Computed values

compound  space group  case  functional  remark  result  experimental value
Li4WO5  P-1  -  r2SCANh  -  magnetic moment per atom 0.0 Bohr magnetons per atom  -
Pd3TlPbS2  R-3m  -  r2SCAN meta-GGA  -  density ρ 9.21 g/cm³; cohesion energy 3.76 eV/atom; DOS at EF 0.63 per eV per atom  -
BaHSI  R3m, no. 160  -  r2SCAN+rVV10  -  volume per atom 33 Å³/atom  -
Y3Tc2Ge3  Cmcm, no. 63  -  DFT (PBEsol)  -  density ρ 7.12 g/cm³; DOS at EF 0.82 per eV per atom  -
RbAlH2F2  P4/mmm, no. 123  -  HSE06 hybrid DFT  -  computed band gap 5.7 eV  -
wurtzite AlSb  P63mc  -  r2SCAN+rVV10, averaged at 300 K  -  direction-averaged hole mass 0.57 m₀  AlSb (zincblende, F-43m): hole mass = 0.4 m_e (300 K)
(100) Ti4CN surface  Cmmm, no. 65  3.5 Å thick film  DFT (PBE)  -  mean nearest-neighbor separation 2.043 angstrom; film thickness t from the outermost nuclear positions 2.577 angstrom; minimum interatomic distance 2.011 angstrom  -
WMoSSe3  Cm  sheet, 1 layer  PBE+D3(BJ)  -  cleavage energy Ecl 0.5 J/m²  -
Ga2TeSe  R3m  sheet, 2 layers  DFT-LDA  doubtful  valence band maximum below the vacuum level 5.0 eV  -
LiScIn2Br6  Fm-3m  -  r2SCAN+rVV10  -  computed Kane energy EP of the lowest direct interband transition 0.00 eV  -
cubic BN  -  under uniaxial strain of -1.2% in the [110] direction  DFT-LDA  -  orientationally averaged effective hole mass (harmonic average) 0.544 m₀; ΔE vs. the undeformed cell 2.482 meV/atom; σ (uniaxial, tension positive) -11.65 GPa  -
10^16.55 cm⁻³ Be-doped GaSe from growth at 900 °C and anion share 1  -  -  Ours   (r2SCAN)  -  log₁₀ of the hole density in cm⁻³ 16.12; log10 of the compensating charge density in cm⁻³ 14; log₁₀ solid solubility (cm⁻³) 18.32; supersaturation in energy terms -0.522 eV  -